First-principles data

According to r2SCAN meta-GGA, AgGa<sub>6</sub>Al<sub>5</sub> (C2/m) has a principal EFG component V<sub>zz</sub> at the Ag site of -2.44 ×10²¹ V/m² and an EFG asymmetry parameter η at the Ag site of 0.27.

According to r2SCAN meta-GGA, ScAuZn (P-6m2) has a principal EFG component V<sub>zz</sub> at the Sc site of -0.91 ×10²¹ V/m², an EFG asymmetry parameter η at the Sc site of 0.00, an abs(C<sub>Q</sub>) for Sc of 4.83 MHz, a max. NQR freq. (Sc) of 1.03 MHz, a principal EFG component V<sub>zz</sub> at the Zn site of 11.5 ×10²¹ V/m² and an EFG asymmetry parameter η at the Zn site of 0.00.